r²SCAN run on ordered Mg0.25Zn0.75O in P63mc, No. 186 finished: ΔH_f = -1.9 eV/atom
HSE06 + SOC run on ordered Cd0.5Zn0.5Te in I-42d, No. 122, electrons in the conduction band finished: Seebeck coefficient (1e+18 cm⁻³ doping, 300 K) = -215 μV/K, Seebeck coefficient (1e+19 cm⁻³ doping, 300 K) = -71 μV/K
r²SCAN run on PrCuS2 in P21/c, No. 14 (remark: without LO-TO splitting) finished: top zone-centre optical mode = 305 cm^-1
GGA-PBEsol run on Pt12CoNi2 in I4/m, No. 87 finished: mean density of states in a window of roughly ±0.4 eV centred on E_F = 1.448 states/eV per atom, spin polarisation near the Fermi level = -22.34 %, maximum local spin moment = 1.972 μB
r2SCAN+U run on Ca2AcUO6 in R3, No. 146 finished: effective mass of electrons = 7.90 m_e
r²SCAN run on Y8Sn5P in I-4, No. 82 finished: shortest Y–P bond length = 2.88 Å, shortest Y–Sn bond length = 3.04 Å
r2SCAN with HSE06 band edges run on MgBeSe2 in I-42d, No. 122, Mg-site Li (Li_Mg) (remark: further charges may be stable) finished: emission FWHM at 300 K for electron capture in charge state 0 = 0.42 eV
r2SCAN+rVV10 run on V1.875Ru0.125O5 in Pmmn, No. 59, random-alloy phase finished: mean absolute spin magnetic moment within Ru atomic spheres = 0.35 μB
r2SCAN+rVV10 run on Ba2Sc2Bi2S in I4/mmm finished: calculated density = 6.18 g/cm^3
r2SCAN+U+rVV10 run on C3H7CoNO7 in P212121, No. 19 finished: mean N Bader volume = 12.1 Å3, mean H Bader volume = 3.9 Å3, mean Co Bader volume = 9.2 Å3, mean C Bader volume = 6.3 Å3, mean O Bader volume = 15.7 Å3
r²SCAN run on silver sesquioxide (Ag2O3) in Fdd2, No. 43, biaxially strained by -1% in the (100) plane finished: lowest optical phonon frequency at Γ (imaginary shown as negative) = 108.0 cm^-1
r2SCAN+rVV10 run on YAu3P2 in P-3m1, No. 164 finished: computed E_gap = 0.0 eV
GGA-PBEsol run on Fr2NaInF6(1 1 0) in Fm-3m, No. 225, 6.4 Å slab finished: E_vac − E_VBM = 7.5 eV
r2SCAN with HSE06 band edges run on RbNa2TmF6 in R3, No. 146, Rb-site Ba (Ba_Rb), in the growth environment that most promotes this defect (remark: further charges may be stable) finished: defect formation energy with E_F halfway between the VBM and CBM = -2.61 eV
r²SCAN run on Pd4SbP in Cmc21 finished: 4d-projected local density of states at the Fermi level per eV per palladium atom = 0.21, 5s-projected local density of states at the Fermi level per eV per antimony atom = 0.083, 5p-projected local density of states at the Fermi level per eV per antimony atom = 0.35, 3p-projected local density of states at the Fermi level per eV per phosphorus atom = 0.37
HSE run on AlSb0.745P0.255 in F-43m, No. 216, random-alloy phase finished: computed E_g^SOC = 1.49 eV, computed band gap bowing parameter = 1.46 eV
r2SCAN+rVV10 run on amorphous Sb24Ge6Se70 (remark: a learned potential made the glass; its conductivities tend to be high) finished: κ_min (Cahill-Pohl, 300 K) = 0.26 W m-1 K-1, high-temperature minimum thermal conductivity (Cahill model) = 0.26 W m-1 K-1, longitudinal speed of sound = 2.19 km/s, transverse sound speed c_T = 1.19 km/s
r²SCAN run on Ba2Pd6AlAs in R-3m, No. 166 finished: absorptive part of the interband relative permittivity at 0.5 eV = 24, absorptive part of the interband relative permittivity at 0.75 eV = 32, absorptive part of the interband relative permittivity at 1 eV = 33, absorptive part of the interband relative permittivity at 1.25 eV = 28, absorptive part of the interband relative permittivity at 1.5 eV = 22, absorptive part of the interband relative permittivity at 2 eV = 17
r2SCAN+rVV10 run on C4H11GaN2S2 in P21/c finished: shear modulus G = 8.3 GPa, Young's modulus E = 22.0 GPa, Poisson's ratio (μ) = 0.32, calculated density = 1.89 g/cm^3, bulk modulus = 20.0 GPa, universal anisotropy index A^U = 1.0
r²SCAN run on Gd2IrO6 in P212121, No. 19 finished: computed E_gap = 1.0 eV
r2SCAN+rVV10 run on ordered Ta4.5Nb0.5Se0.5S1.5 in P4mm, No. 99 finished: unscreened free-electron (Drude) plasma energy = 3.23 eV, minimum unscreened plasma energy over polarizations = 1.99 eV, lowest volume plasmon energy E_p = 22.17 eV, negative of the ratio of the real to the imaginary part of the permittivity at 633 nm = 0.03, percentage of solar radiation absorbed by an opaque slab = 43 %, luminous transmittance of a 10 nm thick film = 25 %
r2SCAN with HSE06 band edges run on SrMgP3O2N5 in P21/c, No. 14, N-site C (C_N), 4e position (0.32, 0.02, 0.7), grown under conditions most conducive to this defect finished: E_f(q = +1, E_F = E_VBM) = 1.67 eV, E_f(q = 0, E_F = E_VBM) = 2.34 eV, E_f(q = -1, E_F = E_VBM) = 4.56 eV
HSE06+D3(BJ) run on N2S3O in Cc, at 8 GPa finished: computed lowest direct bandgap = 2.943 eV
r2SCAN+U+rVV10 shifted to the HSE06 gap run on NaTlWCl6 in P-31c, No. 163 finished: computed absorption onset energy minus bandgap = 0.16 eV, absorption threshold for vertical transitions at α = 10 μm⁻¹ = 3.29 eV, absorption coefficient at 589 nm from direct transitions = 0.13 per μm, theoretical maximum power conversion efficiency of a 0.5 μm thick solar cell from direct absorption = 12.2 %
r²SCAN run on Ti5Si4 in Pnma, No. 62 finished: thermal expansion coefficient along the a axis at 300 K = 7.5 ppm/°C, linear thermal expansion coefficient α_b at 300 K = 8.5 ppm/°C, linear thermal expansion coefficient along the c axis at 300 K = 8.3 ppm/°C
r2SCAN + SOC run on ordered ZnTe0.5Se0.5 in Cm, No. 8 finished: intrinsic conductivity normalised by the scattering time τ along the axis of highest σ at 900 K = 0.00047 ×10¹⁸ per Ω m s, intrinsic conductivity per relaxation time σ/τ at 900 K along the second most conductive axis = 0.00040 ×10¹⁸ per Ω m s, σ_3/τ (undoped, 900 K) = 0.00036 ×10¹⁸ per Ω m s
HSE run on barium hexathiodiphosphate(IV) (Ba2P2S6) in P21/c, No. 14, S-site Br (Br_S), Wyckoff 4e, x = 0.31, y = 0.53, z = 0.25 (remark: further charges may be stable) finished: (+1/−1) charge transition level above the VBM = 2.16 eV, (+1/−1) charge transition level below the CBM = 2.14 eV
GGA-PBEsol run on manganese tetraboride (MnB4) in Pnnm, No. 58 finished: plasma energy of the carriers of each spin = 1.9 eV, per-spin electronic density of states D(E_F) = 0.041 per eV per atom, spin-resolved e–ph coupling parameter, either spin = 0.35, transport e-ph coupling strength for each spin direction = 0.29
GW (G0W0@r2SCAN) run on silicon(IV) oxide (SiO2) in P212121, No. 19 finished: computed largest gap near E_F = 8.986 eV, computed HOMO-LUMO gap = 8.986 eV; vs experimental value: SiO2 (quartz, P3121): band gap = 9.0 eV (approximate)
r²SCAN run on Sr5Rh2Ag2 in Cmce finished: mean Sr Bader volume = 21.9 Å3, mean Rh Bader volume = 37.6 Å3, mean Ag Bader volume = 43.7 Å3
r²SCAN run on TbPtSn in Pnma finished: (1/ρ)(dρ/dT) at 300 K = 0.34 % per K, specific electrical resistance at 77 K = 8.1 uOhm cm, resistivity of a 8 nm nanowire along the most favorable of the three axes at 300 K = 37 uOhm cm, current-weighted MFP at 300 K = 5.9 nm, Drude relaxation time at 300 K = 8.8 fs, electronic thermal conductivity LσT at 300 K (Wiedemann–Franz) = 19 W m-1 K-1
r²SCAN run on Ni5IrZn6 in Cmmm, No. 65 finished: mean Ni Bader volume = 12.0 Å3, mean Ir Bader volume = 18.2 Å3, mean Zn Bader volume = 10.9 Å3